Within PET-OMat-S (machine-learned potential), Hf2CuIn (I4/mmm) is found to have a unit cell volume of 306.8 Å³ and a number of formula units Z of 4.